InAg6Al [P4/mmm]
functional: r2SCAN+D3(BJ)
DOS near E$_F$ (about ±0.2 eV): 0.271 states/eV per atom

gamma-MoC [P-6m2], +1% uniaxial strain along [1-100]
functional: LDA
DOS near E$_F$ (about ±0.2 eV): 0.210 states/eV per atom
mean magnitude of the group velocity on the Fermi surface: 5.767 10⁵ m/s
strain energy per atom: 1.895 meV/atom
applied uniaxial stress (σ > 0 for tension): 6.107 GPa

NiLaAs [P6$_3$/mmc, No. 194]
functional: OFR2
DOS near E$_F$ (about ±0.2 eV): 0.404 states/eV per atom

Nb$_2$TiB$_4$ [Immm, No. 71]
functional: HSEsol
DOS near E$_F$ (about ±0.2 eV): 0.143 states/eV per atom

RuB2, (100) film, about 10 Å thick, with Co for the outermost Ru
functional: r2SCAN+rVV10
DOS near E$_F$ (about ±0.2 eV): 0.282 states/eV per atom

AuNb$_6$Ta [Pm$\bar{3}$, No. 200]
functional: optB88-vdW
remark: doubtful: the average over energy may be far from the value at the Fermi level itself, and can even change the other way
DOS near E$_F$ (about ±0.2 eV): 1.391 states/eV per atom

RhIr$_2$(101) surface [I4/mmm, No. 139], 10.5 Å thick
functional: PBEsol
DOS near E$_F$ (about ±0.2 eV): 1.208 states/eV per atom

AlCoRu [Cmcm, No. 63]
functional: HSE12
DOS near E$_F$ (about ±0.2 eV): 0.239 states/eV per atom
spin polarisation near the Fermi level: -3.37 %
largest atomic spin magnetic moment: 2.330 μ_B

TiTe2 [P63mc]
functional: LDA
DOS near E$_F$ (about ±0.2 eV): 0.518 states/eV per atom

Nb$_2$SiSe$_2$ [R$\bar{3}$m, No. 166]
functional: vdW-DF3-opt1
DOS near E$_F$ (about ±0.2 eV): 0.444 states/eV per atom

Ti$_3$Ta$_2$N$_5$ [P$\bar{6}$m2, No. 187]
functional: HSE06
DOS near E$_F$ (about ±0.2 eV): 0.137 states/eV per atom
spin polarisation near the Fermi level: -75.45 %
largest atomic spin magnetic moment: 0.635 μ_B

CrMnPt6 [P4/mmm]
functional: r²SCAN
DOS near E$_F$ (about ±0.2 eV): 1.041 states/eV per atom
spin polarisation near the Fermi level: 45.84 %
largest atomic spin magnetic moment: 4.150 μ_B

Al$_5$CuFeLa [Imm2, No. 44], [001]–[010] shear strain: +6.75%
functional: r²SCAN
DOS near E$_F$ (about ±0.2 eV): 0.477 states/eV per atom
strain energy per atom: 13.39 meV/atom
shear stress: 3.620 GPa

Ta2GaC MAX phase [P63/mmc]
functional: LDA
DOS near E$_F$ (about ±0.2 eV): 0.393 states/eV per atom

NiScMg(110) surface [P4/mmm, No. 123], 6.7 Å thick
functional: TASK
DOS near E$_F$ (about ±0.2 eV): 0.565 states/eV per atom

ZrNbRu2 [P4/mmm]
functional: r²SCAN
DOS near E$_F$ (about ±0.2 eV): 0.868 states/eV per atom
mean magnitude of the group velocity on the Fermi surface: 3.055 10⁵ m/s

Ti2AlN [P63/mmc], +2% uniaxial strain along [1-100], other dimensions held
functional: PBEsol
DOS near E$_F$ (about ±0.2 eV): 0.475 states/eV per atom
strain energy per atom: 5.075 meV/atom
applied uniaxial stress (σ > 0 for tension): 6.217 GPa

Pd2ZrPb3 [Fmm2]
functional: r²SCAN
DOS near E$_F$ (about ±0.2 eV): 0.530 states/eV per atom
Voigt–Reuss–Hill shear modulus: 21.34 GPa
Hill-averaged Young's modulus: 59.16 GPa
Poisson's ratio (Voigt–Reuss–Hill average): 0.386
longitudinal sound speed in the polycrystalline material: 3.175 km s⁻¹
polycrystalline shear wave velocity: 1.366 km s⁻¹

Ga$_2$Ir$_3$Sr [P6/mmm, No. 191]
functional: LDA
remark: doubtful
DOS near E$_F$ (about ±0.2 eV): 0.512 states/eV per atom

SnSi$_3$CGe$_3$ [P3m1, No. 156]
functional: PBEsol+SOC
DOS near E$_F$ (about ±0.2 eV): 0.061 states/eV per atom

HfCo6Ga5 [Cmmm], (010) surface, 6.1 Å film
functional: HISS
DOS near E$_F$ (about ±0.2 eV): 0.194 states/eV per atom
spin polarisation near the Fermi level: -8.70 %
largest atomic spin magnetic moment: 1.893 μ_B

Mo$_3$NbTa [I4mm, No. 107]
functional: LAK
DOS near E$_F$ (about ±0.2 eV): 0.555 states/eV per atom

RuTa$_7$ [Im$\bar{3}$m, No. 229]
functional: HSE06
DOS near E$_F$ (about ±0.2 eV): 0.927 states/eV per atom
Voigt–Reuss–Hill shear modulus: 49.33 GPa
Hill-averaged Young's modulus: 137.5 GPa
elastic constant C$_{11}$: 305.2 GPa
elastic constant C$_{12}$: 171.3 GPa
elastic constant C$_{44}$: 40.14 GPa

NiPtGe [F-43m]
functional: r²SCAN
DOS near E$_F$ (about ±0.2 eV): 0.553 states/eV per atom
mean magnitude of the group velocity on the Fermi surface: 5.240 10⁵ m/s